[rev-vdW-DF2] Cs2HgSn3S8 (P212121, No. 19): volume of the conventional unit cell = 1695 Å³, number of formula units Z = 4
[HSE06] RbSbTe2 (R-3m, No. 166): volume of the conventional unit cell (hexagonal axes, Z = 3) = 447.7 Å³
[r²SCAN] Sc2CoIn8 (P4/mmm, No. 123): volume of the conventional unit cell (11 atoms) = 237.2 Å³
[WC] rutile hafnium oxide: volume of the conventional unit cell (Z = 2) = 75.25 Å³, volume per atom = 12.54 Å³
[r²SCAN] Nb2VW8 (C2/m, No. 12): volume of the conventional unit cell (22 atoms) = 351.1 Å³, volume per atom = 15.96 Å³
[r2SCAN+rVV10] La6SnTe7 (R3): volume of the conventional unit cell (hexagonal axes) = 1355 Å³, number of atoms in the cell = 42
[r²SCAN] K2LiZnF6 (Fm-3m, No. 225): volume of the conventional unit cell (40 atoms) = 501.2 Å³
[r²SCAN] ScSnO2 (C2/m, No. 12): volume of the conventional unit cell (8 atoms) = 118.9 Å³
[PBEsol] TaNb4N5 (P-6m2, No. 187): volume of the conventional unit cell = 106.5 Å³, number of formula units Z = 1
[LAK] olivine-type Tm2ZnS4: volume of the conventional unit cell (Z = 4) = 661.9 Å³
[PBE] TiPtSi4 (R-3m, No. 166): volume of the conventional unit cell (hexagonal axes) = 291.3 Å³, number of atoms in the cell = 18
[r²SCAN] Mo3Al8 (C2/m, No. 12): volume of the conventional unit cell = 328.0 Å³, number of atoms in the cell = 22
[r²SCAN] Ca2Rh3P (R-3m, No. 166): volume of the conventional unit cell (hexagonal axes, Z = 3) = 300.6 Å³
[r2SCAN+rVV10] Fr6H5F (C2/m, No. 12): volume of the conventional unit cell = 763.7 Å³, number of atoms in the cell = 24
[PBE] V3O5F (Pmn21, No. 31): volume of the conventional unit cell (18 atoms) = 185.6 Å³, volume per atom = 10.31 Å³
[r2SCAN+rVV10] RuTcI4Cl2 (C2/m, No. 12): volume of the conventional unit cell (32 atoms) = 997.4 Å³, volume per atom = 31.17 Å³